Computed values

r2SCAN + SOC run on CuIn3P2S2 (space group P-4m2), p-type transport (remark: The undoped crystal's own electrons and holes change the coefficient by 10 μV/K or more up to 10¹⁸ per cm³ at 300 K, up to 10¹⁹ at 600 K and up to 10²⁰ at 900 K, and the second set's often at heavier doping and lower temperature too. Those values, of which some even have their sign reversed, hang on the gap, and on giving electrons and holes the same relaxation time. r2SCAN usually makes a gap too narrow. HSE06 gives these bands a gap of 1.02 eV) finished: max. power factor/τ (T = 300 K) = 12 ×10¹⁰ W/(m K² s), max. power factor/τ (T = 600 K) = 25 ×10¹⁰ W/(m K² s), max. power factor/τ (T = 900 K) = 37 ×10¹⁰ W/(m K² s)